{"compound": "Sr₈Ti₇VN₁₆", "space_group": "P4mm", "method": "r2SCAN meta-GGA", "unit-cell volume (32 atoms) [Å³]": 460.8}
{"compound": "LaCuAuGe2", "space_group": "F222", "method": "r2SCAN meta-GGA", "conventional cell volume (20 atoms) [Å³]": 390.9}
{"compound": "C14 HfAl₂", "space_group": "P6₃/mmc", "method": "optB86b-vdW", "unit cell volume [Å³]": 205.2, "number of formula units Z": 4, "volume per atom [Å³]": 17.10}
{"compound": "BaPbHgO2Cl2", "space_group": "Cm", "method": "WC", "volume of the conventional unit cell (14 atoms) [Å³]": 316.8}
{"compound": "K2GeTe4", "space_group": "P21/c", "method": "r²SCAN+rVV10", "unit cell volume (28 atoms) [Å³]": 1027}
{"compound": "beta-quartz GeO₂", "method": "MACE-MPA-0+D3(BJ) (machine-learned potential)", "unit cell volume [Å³]": 148.7, "number of formula units Z": 3}
{"compound": "TiNbRu₂", "space_group": "Pm3̄m", "method": "r2SCAN meta-GGA", "cell volume V [Å³]": 241.0, "number of atoms in the cell": 16, "volume per atom [Å³]": 15.06}
{"compound": "Hf6Zr7AsN12", "space_group": "P-6m2", "method": "DFT (PBEsol)", "conventional cell volume (26 atoms) [Å³]": 315.6}
{"compound": "FeSi-type OsSi", "method": "r2SCAN meta-GGA", "cell volume (Z = 4) [Å³]": 107.8}
{"compound": "ZnCd₂S₂Se", "space_group": "P1", "method": "HSE06 hybrid DFT", "volume of the unit cell (12 atoms) [Å³]": 263.0}
{"compound": "Si3Ge3N8", "space_group": "R-3m", "method": "r²SCAN+D3(BJ)-ATM", "unit-cell volume (hexagonal axes) [Å³]": 377.4, "number of formula units Z": 3}
{"compound": "RuPtBe₂", "space_group": "Fm3̄m", "method": "r²SCAN+rVV10", "unit cell volume [Å³]": 173.3, "number of atoms in the cell": 16}
{"compound": "Pb₂In₂S₃Po₂", "space_group": "P3̄m1", "method": "rVV10", "cell volume V [Å³]": 263.8, "number of atoms in the cell": 9}
{"compound": "Ag₂AlBS₄", "space_group": "C2", "method": "r2SCAN meta-GGA", "volume of the unit cell [Å³]": 297.5, "number of atoms in the cell": 16, "volume per atom [Å³]": 18.59}
{"compound": "CdZnTeSe", "space_group": "R3m", "method": "r²SCAN+rVV10", "unit cell volume (hexagonal axes, 12 atoms) [Å³]": 338.9}
{"compound": "InAlSe2", "space_group": "P-1", "method": "DFT-LDA", "cell volume V [Å³]": 200.4, "number of formula units Z": 2, "volume per atom [Å³]": 25.04}
{"compound": "urea (CH4ON2)", "space_group": "P-421m", "method": "r²SCAN+rVV10", "unit cell volume (Z = 2) [Å³]": 139.0}
{"compound": "sudovikovite (PtSe₂)", "method": "r²SCAN+D3(BJ)", "unit cell volume (3 atoms) [Å³]": 62.79}
{"compound": "LaRu₂Si₂B", "space_group": "P4/mmm", "method": "HSE06 hybrid DFT", "unit-cell volume [Å³]": 92.27, "number of formula units Z": 1}
{"compound": "rhombohedral V₂O₃", "method": "DFT (PBE)", "conventional cell volume (hexagonal axes, 30 atoms) [Å³]": 293.1, "volume per atom [Å³]": 9.769}
{"compound": "Rh2NiCu4", "space_group": "I4/mmm", "method": "r2SCAN meta-GGA", "volume of the conventional unit cell [Å³]": 187.9, "number of formula units Z": 2}
{"compound": "Ba₂Rh₅B₄", "space_group": "Fddd", "method": "r2SCAN meta-GGA", "unit cell volume [Å³]": 1321, "number of formula units Z": 8}
{"compound": "NaCl-type SnSe", "method": "DFT (PBE)", "volume of the unit cell (8 atoms) [Å³]": 222.9, "volume per atom [Å³]": 27.86}
{"compound": "Li₇Au₂", "space_group": "P3̄1m", "method": "r2SCAN meta-GGA", "unit-cell volume [Å³]": 153.7, "number of atoms in the cell": 9}
{"compound": "Sr₂RuAuZn₆", "space_group": "C2/m", "method": "PET-MAD-S 1.6 (machine-learned potential)", "remark": "doubtful", "unit-cell volume (Z = 2) [Å³]": 440.4}
{"compound": "NbWS₂Se₂", "space_group": "P6̄m2", "method": "GFN1-xTB (tight binding)", "unit cell volume [Å³]": 103.9, "number of atoms in the cell": 6}
{"compound": "FeMoB₂", "space_group": "Amm2", "method": "DFT (PBEsol)", "cell volume [Å³]": 72.92, "number of atoms in the cell": 8}
{"compound": "CaMg₅InGa", "space_group": "C2/c", "method": "rMS-RPBEl", "volume of the unit cell [Å³]": 788.8, "number of formula units Z": 4, "volume per atom [Å³]": 24.65}
{"compound": "PtB", "space_group": "P6₃/mmc", "method": "r²SCAN+rVV10", "cell volume (4 atoms) [Å³]": 43.68}
{"compound": "CoFe6", "space_group": "R-3m", "method": "PET-OMat-S (machine-learned potential)", "volume of the conventional unit cell (hexagonal axes) [Å³]": 217.1, "number of atoms in the cell": 21, "volume per atom [Å³]": 10.34}
{"compound": "TlTaS3", "space_group": "Pnma", "method": "HSE06+D3", "volume of the conventional unit cell [Å³]": 439.4, "number of atoms in the cell": 20}
{"compound": "Mg2CdZnTe2Se2", "space_group": "Pmm2", "method": "MACE-MPA-0+D3(BJ) (machine-learned potential)", "conventional cell volume [Å³]": 232.1, "number of formula units Z": 1}